Simulation summary

formula, space group, theory, unit cell volume [Å³], number of formula units Z
CsRbHf₄Zr₄N₁₀, "P3̄m1, No. 164", r2SCAN, 731.2, 2